DFT results

At the MACE-MPA-0 (machine-learned potential) level, the Ba-Ca-Pd-Cd compound BaCaPdCd (R3m) shows a polycrystalline shear modulus in the Voigt-Reuss-Hill approximation of 6.64 GPa, a Young's modulus (Voigt–Reuss–Hill average) of 18.11 GPa, a stiffness matrix element C11 of 34.98 GPa, a stiffness matrix element C12 of 30.43 GPa, a stiffness matrix element C13 of 13.30 GPa and a stiffness matrix element C33 of 26.42 GPa.
At the r²SCAN level, Ba2LuO3(O2) (Cm) shows an E_form of -2.63 eV per atom.
According to r2SCAN+U, the cadmium cobalt oxide CdCo4O8 (C2/m) has a hole effective mass mh* at 13° from the (100) normal of 1.6 m₀, a b-axis hole mass mh,b of 4.5 m₀ and a mh at 13° to [001] of 4.6 m₀.
According to HSE06 with spin–orbit coupling, conduction electrons in As1 Br3 Ca3 (Pm-3m) has a Seebeck coefficient α for a doping density of 1e+18/cm³ at 900 K of -660 μV/K, a Seebeck coefficient α for a doping density of 1e+19/cm³ at 900 K of -463 μV/K, a Seebeck coefficient α for a doping density of 1e+20/cm³ at 900 K of -269 μV/K and a Seebeck coefficient α for a doping density of 1e+21/cm³ at 900 K of -105 μV/K.
According to rev-vdW-DF2, the aluminum boride AlB (R-3m) has a N(E) within ~0.2 eV of EF of 0.196 states/eV per atom and an average Fermi velocity of 12.99 10⁵ m/s.
At the r²SCAN level, La2TiS5 (Pnma) shows a 5d orbital population per La atom (occupied states) of 1.8, a 4f orbital population per La atom (occupied states) of 0.2, a band center ε_4f − E_VBM of occupied La states of -2.05 eV, a 3d orbital population per Ti atom (occupied states) of 2.5, a band center ε_3d − E_VBM of occupied Ti states of -2.69 eV and a 3p orbital population per S atom (occupied states) of 4.6.
At the PBEsol level, KSnSe3 (P-1) shows a mh* (harmonic average over directions) of 1.113 m₀, a polycrystalline shear modulus in the Voigt-Reuss-Hill approximation of 7.04 GPa, a Young's modulus (Voigt–Reuss–Hill average) of 18.51 GPa, an ω_max(Γ) of the simulation cell of 240.8 cm⁻¹, a Poisson's ratio νH in the Hill approximation of 0.314 and a longitudinal sound speed in the polycrystalline material of 2.479 km s⁻¹.
At the r2SCAN with HSE06 band edges level, Sn substituting for Sb (Sn(Sb)) in arsenopyrite-type rhodium diantimonide (4e site at (0.16, 0.14, 0.83), most favorable growth conditions for the defect) shows a defect formation enthalpy with the Fermi energy at midgap of 0.24 eV.
According to MS-B86bl, VTaNbC3 (P-3m1) (on the lattice of TiTaNbC3) has a calculated Eg of 0.00 eV.
At the r²SCAN level, K2 O15 Si6 Sn1 (P-1) shows a volume of 13.6 Å³/atom.
At the r2SCAN with HSE06 band edges level, the P vacancy (V(P)) in Be1 Mg1 P4 Si2 (I-4) (remark: further charges may be stable) shows a zero-phonon line (ZPL) for electron capture at q = +1 of 1.05 eV, a structural relaxation energy after a defect of charge +1 captures an electron of 0.26 eV, an average phonon energy for electron capture in charge state +1 of 38 meV, a Huang–Rhys factor (lower bound) for electron capture in the +1 charge state of 6.7, a classical barrier for electron capture by multiphonon emission at a center of charge +1 of 0.61 eV and a vertical emission energy for radiative electron capture by the +1 state of 0.79 eV.
At the SCAN+rVV10 level, a neutral Hf-on-Ru antisite (next to 6 Hf, 6 Ru and 2 Ta) in Hf5TaRu6 (Immm) (24-atom cell) shows a N(E) within ~0.4 eV of EF of 0.422 states/eV per atom.